Calculated properties

Formula; Symmetry; Theory; Result
Ag2CdO4; I41/a; hybrid DFT (HSE06); "calculated direct band gap 2.15 eV; calculated band gap including spin-orbit coupling 2.15 eV"
Ba₆Sb₂PCl₃; C2/m; r²SCAN+rVV10; "3p orbital population per P atom (occupied states) 5.0; DOS-weighted average of E − E_VBM over occupied P 3p states -0.72 eV; 3p orbital population per Cl atom (occupied states) 5.8; DOS-weighted average of E − E_VBM over occupied Cl 3p states -4.78 eV"
Ge₂Si; P4₃2₁2; r²SCANh; formation energy from the elements 0.20 eV/atom
MgMnMo2N4; P2/c; DFT (r2SCAN); volume per atom 9.9 Å3/atom